We ran DFT-r2SCAN on the O_S-F_S associate in 2H-MoS2 and found that its charge-state transition level (+1/0) referenced to the VBM is 0.43 eV and its charge-state transition level (0/-1) referenced to the VBM is 1.12 eV.
We ran DFT-r2SCAN on the (211) cubic perovskite SrNbO3 surface and found that its specific surface energy is 1.48 J m-2.
We ran r2SCAN+U shifted to the HSE06 gap on K2Mn(OH)6 (R-3) and found that its index of refraction at 589 nm for light polarized perpendicular to the c-axis is 1.77 and its real part of the refractive index for E ∥ c at 589 nm is 1.81.
We ran r2SCAN+D3(BJ) on a neutral Ti vacancy (site 1 of 2) in NaLaTi2O6 (R3) (40-atom cell) and found that its cell spin magnetic moment is 4 Bohr magnetons and its maximum local spin moment is 0.806 Bohr magnetons.
We ran bond-order (force field) on SC16 GaAs ((001) plane strained biaxially by +0.8%) and found that its E_strained − E_unstrained is -0.391 meV atom⁻¹ and its average in-plane stress (tensile positive) is 1.125 GPa.
When the 119Sn Mössbauer spectrum of SnBr4 (P2_1/c) is calculated with r2SCAN+rVV10, the Sn isomer shift δ (vs. CaSnO3 or SnO2) is 1.23 mm/s, the quadrupolar splitting for Sn is 0.06 mm/s, the principal component of the electric field gradient at the tin site is -0.61 ×10²¹ V/m² and the Sn-site field-gradient asymmetry parameter is 0.85.
When SrRu2GeP (I4mm) is calculated with DFT-r2SCAN, the density of states at the Fermi level is 0.42 per eV per atom.
When NiVSbO6 (P-31c) is calculated with r2SCAN+U, the largest on-site spin moment (sphere-integrated) is 1.74 Bohr magnetons and the energy change from the most favourable altermagnetic order to the most favourable competing order is -0.6 meV per magnetic atom.
We ran DFT-r2SCAN on Rb2NaHoF6 (I4/m) and found that its mean Bader atomic volume of rubidium is 25.4 Å^3, its mean Bader atomic volume of sodium is 7.8 Å^3, its mean Bader atomic volume of holmium is 12.6 Å^3 and its mean Bader atomic volume of fluorine is 16.5 Å^3.
We ran DFT-r2SCAN on Na3CeV2Se6 (C2/m) and found that its density of states at the Fermi level is 0.44 per eV per atom.
We ran r2SCAN+rVV10 with HSE06 band edges on N_S in HgCd2SeS2 (Cmc2_1) (in the growth environment that most promotes this defect) and found that its formation energy ΔEf with the Fermi level at the center of the bandgap is 3.86 eV.
When RbBiSeS (R3m) is calculated with r2SCAN+rVV10, the electron effective mass in the ab plane is 0.17 mₑ and the conduction-band effective mass along c is 1.2 mₑ.